Simulation summary

r2SCAN+rVV10 with HSE06 band edges run on Fm-3m HfO2(111) on P-3m1 MgI2(0001) finished: valence band offset Ev(HfO2) − Ev(MgI2) = -1.09 eV, conduction band offset Ec(HfO2) − Ec(MgI2) = 0.202 eV
r2SCAN shifted to the HSE06 gap run on Ag3BaF6 (Cmmm) finished: theoretical energy difference ΔE (absorption onset minus band gap) = 0.00 eV, energy at which direct absorption first reaches 10 per micrometre = 1.46 eV, α at 589 nm (direct transitions only) = 5.1 per μm, theoretical maximum power conversion efficiency of a 0.5 μm thick solar cell from direct absorption = 31.3 %